Simulation summary

Q: What does r2SCAN give for orthorhombic Ti₄MnN₂ [Cmcm, orthorhombic]?
A: The mass per unit volume is 5.43 g/cm3, the signed distance to the hull of all other phases (positive above) is 81 meV per atom, the crystal binding energy relative to isolated atoms is 5.67 eV atom⁻¹ and the electronic density of states at the Fermi level N(E_F) is 0.35 per eV per atom.

Task: estimate the r2SCAN+rVV10 result for amorphous Al60Si26Hf14 oxide (remark: a learned potential made the glass).
Answer: mass density ρ_m 4.014 g/cm3, tensile modulus 123.433 GPa, avg. CN of cations 4.668, average nearest-neighbor bond length 1.828 Å and formation energy E_f -3.198 eV atom⁻¹

Task: estimate the r2SCAN+rVV10 result for amorphous As₁₄Se₅₉Te₂₇.
Answer: mass density ρ_m 4.790 g/cm3, tensile modulus 15.227 GPa, average number of nearest neighbors per atom 2.217 and average nearest-neighbor bond length 2.519 Å

Task: estimate the r2SCAN+rVV10 result for amorphous Ge₄₂Si₁₄Te₂₇Se₁₇ (remark: a learned potential made the glass).
Answer: mass density ρ_m 4.749 g/cm3, tensile modulus 33.915 GPa, average number of nearest neighbors per atom 3.117, average nearest-neighbor bond length 2.514 Å and formation energy E_f -0.007 eV atom⁻¹

Q: What does r2SCAN+rVV10 give for amorphous Ge₅₀As₁₆Se₃₄ (remark: a learned potential made the glass)?
A: The mass density ρ_m is 4.889 g/cm3, the tensile modulus is 39.090 GPa, the average number of nearest neighbors per atom is 3.163, the average nearest-neighbor bond length is 2.477 Å and the formation energy E_f is -0.031 eV atom⁻¹.

Q: What does r2SCAN give for Sc2TiN3 [I4/mmm]?
A: The mass per unit volume is 4.65 g/cm3, the signed distance to the hull of all other phases (positive above) is 22 meV per atom and the electronic density of states at the Fermi level N(E_F) is 0.23 per eV per atom.

Task: estimate the r2SCAN result for rhombohedral Ga₆B [R3̄m, rhombohedral].
Answer: mass per unit volume 6.34 g/cm3, signed distance to the hull of all other phases (positive above) 192 meV per atom, crystal binding energy relative to isolated atoms 3.13 eV atom⁻¹ and electronic density of states at the Fermi level N(E_F) 0.31 per eV per atom

Task: estimate the r2SCAN+rVV10 result for orthorhombic CuBe₂AlTe₄ [Pmn2₁, orthorhombic].
Answer: mass per unit volume 5.19 g/cm3, signed distance to the hull of all other phases (positive above) 19 meV per atom and crystal binding energy relative to isolated atoms 3.60 eV atom⁻¹

Q: What does r2SCAN give for PrNi2Sn2 [I4/mmm]?
A: The mass per unit volume is 8.07 g/cm3.

Q: What does HSE06 give for cubic BaSrGe₂O₆ [Fm3̄m, cubic]?
A: The mass per unit volume is 6.776 g/cm3, the average distance from each atom to its closest neighbor is 2.085 Å, the a-axis length is 7.703 Å and the mean Ge-site bond distance (CN = 6) is 1.926 Å.

Task: estimate the r2SCAN+rVV10 result for rhombohedral KNaCu₆S₄ [R3̄m, rhombohedral].
Answer: mass per unit volume 3.67 g/cm3, signed distance to the hull of all other phases (positive above) 58 meV per atom and crystal binding energy relative to isolated atoms 3.77 eV atom⁻¹

Q: What does rev-vdW-DF2 give for β-tin selenide [Cmcm, orthorhombic]?
A: The mass per unit volume is 6.13 g/cm3 and the signed distance to the hull of all other phases (positive above) is 10 meV per atom.
In the lab, SnSe (orthorhombic, Pnma) shows a density of 6.18 g/cm³.